DFT results

Compound, Space group, Method, Calculated minimum direct energy gap less the fundamental gap with the dielectric-dependent range-separated hybrid DD-RSH-CAM [eV]
RaPo, Fm-3m, DD-RSH-CAM with spin-orbit coupling, 0.00
AgMg2AlTe4, I-4, DD-RSH-CAM with spin-orbit coupling, 0.00
Ba3HfO5, P4/mmm, DD-RSH-CAM with spin-orbit coupling, 0.04